Calculated properties

Calculations on BaSi4O9 (Ama2, #40) (carriers: electrons) with HSE06 with spin-orbit coupling where it matters, at 300 K yield a m*_DOS,e (HSE06) of 0.49 mₑ.